Calculated properties

[r2SCAN+U] V5O9 [P1, no. 1]: total magnetic moment per atom = 0.50 μB per atom
[DFT (r2SCAN)] Be4CN4 [P-43m, no. 215]: enthalpy of formation = -0.33 eV/atom
[HSE06+BSE] NaClF [I4/mmm, no. 139]: electron–hole binding energy of the lowest direct excitonic state = 3.034 eV
[r2SCAN+rVV10] NaHgNpCl6 [P312, no. 149]: total magnetic moment per atom = 0.44 μB per atom